Simulation summary

Within DFT-r2SCAN, Sc7Ni3P3S5 (Pmm2) is found to have a conventional cell volume of 623.5 Å³ and a number of formula units Z of 2. La4C3Br2 (C2/m) was studied in DFT-r2SCAN, where its conventional cell volume equals 423.9 Å³ and its number of formula units Z equals 2. BaLaPd2 (P21/m) was studied in DFT-r2SCAN, where its conventional cell volume equals 225.6 Å³ and its number of formula units Z equals 2. Mo9Pd2Pt (C2/m) was studied in DFT-PBEsol, where its conventional cell volume equals 364.6 Å³ and its number of atoms in the cell equals 24. Within PET-OMAD-S (machine-learned potential), Cu2GeS3 (Fdd2) is found to have a conventional cell volume (Z = 16) of 1719 Å³. ZnCo2Ga (Fm-3m) was studied in rev-vdW-DF2, where its conventional cell volume equals 186.8 Å³, its number of formula units Z equals 4 and its volume per atom equals 11.67 Å³. Within r²SCAN+SOC, ZrRhPdAu (Pmmm) is found to have a conventional cell volume of 64.97 Å³, a number of atoms in the cell of 4 and a volume per atom of 16.24 Å³. Within r²SCAN+rVV10, Cu2GaBTe4 (I-42m) is found to have a conventional cell volume of 385.0 Å³ and a number of atoms in the cell of 16. Within WC, TiMnPt2 (P4/mmm) is found to have a conventional cell volume of 57.26 Å³ and a number of formula units Z of 1. ordered InP0.4As0.6 (R3m) was studied in GFN1-xTB (tight binding), where its conventional cell volume (hexagonal axes, 30 atoms) equals 822.0 Å³. Ba2RuF8 (C2/m) was studied in DFT-r2SCAN, where its conventional cell volume equals 396.0 Å³ and its number of atoms in the cell equals 22. Within r²SCAN+U, Ba2Sr5V2O11 (I4/mmm) is found to have a conventional cell volume of 618.8 Å³ and a number of atoms in the cell of 40. Y6Co2In (Immm) was studied in DFT-r2SCAN, where its conventional cell volume equals 930.2 Å³ and its number of formula units Z equals 4. CGa4Cl6O (R3m) was studied in HSE06+D3(BJ), where its conventional cell volume (hexagonal axes, 36 atoms) equals 906.2 Å³ and its volume per atom equals 25.17 Å³. Within DFT-r2SCAN, Nb5C4 (I4/m) is found to have a conventional cell volume (18 atoms) of 222.3 Å³. Within DFT-PBE, InGaAsSb (Pmm2) is found to have a conventional cell volume of 237.9 Å³ and a number of formula units Z of 2. CaNi2Sn2 (I4/mmm) was studied in DFT-r2SCAN, where its conventional cell volume (Z = 2) equals 203.0 Å³. Within r²SCAN+rVV10, SbB3O6 (P212121) is found to have a conventional cell volume (Z = 4) of 526.8 Å³. Within DFT-PBEsol, Re2SeMoO12 (P4mm) is found to have a conventional cell volume (Z = 1) of 227.7 Å³ and a volume per atom of 14.23 Å³. scheelite-type BaMoO4 (I41/a) was studied in PET-OMAD-S (machine-learned potential), where its conventional cell volume (24 atoms) equals 394.9 Å³ and its volume per atom equals 16.45 Å³. Ag8CuNi (Cmmm) was studied in PET-OMAD-S (machine-learned potential), where its conventional cell volume (Z = 2) equals 309.1 Å³ and its volume per atom equals 15.45 Å³. Within DFT-HSE06, CaDy2S4 (I-42d) is found to have a conventional cell volume of 582.7 Å³ and a number of formula units Z of 4. Within DFT-r2SCAN, ZnP4O11 (P21/c) is found to have a conventional cell volume of 829.4 Å³ and a number of atoms in the cell of 64. Within DFT-r2SCAN, PdAu (C2/m) is found to have a conventional cell volume (8 atoms) of 129.5 Å³ and a volume per atom of 16.19 Å³. LiLaSnSb (P4/nmm) was studied in r²SCAN+rVV10, where its conventional cell volume equals 214.9 Å³ and its number of atoms in the cell equals 8. Mg3Mn2N4 (Pmmn) was studied in DFT-r2SCAN, where its conventional cell volume equals 188.1 Å³ and its number of atoms in the cell equals 18. Within DFT-r2SCAN, Li3LaO (P4/nmm) is found to have a conventional cell volume (10 atoms) of 231.7 Å³. K2MnF4 (I4/mmm) was studied in SevenNet-l3i5+D3(BJ) (machine-learned potential), where its conventional cell volume equals 236.1 Å³ and its number of atoms in the cell equals 14. Within r²SCAN+D4, Kr (Im-3m) is found to have a conventional cell volume (2 atoms) of 96.03 Å³. PbGe3S2Se2 (Imm2) was studied in rev-vdW-DF2, where its conventional cell volume equals 376.4 Å³, its number of atoms in the cell equals 16 and its volume per atom equals 23.52 Å³. B2PN (R3m) was studied in DFT (LDA), where its conventional cell volume (hexagonal axes) equals 102.3 Å³, its number of formula units Z equals 3 and its volume per atom equals 8.527 Å³. Mg2GeSiO6 (R3) was studied in DFT-PBEsol, where its conventional cell volume (hexagonal axes) equals 278.9 Å³ and its number of formula units Z equals 3.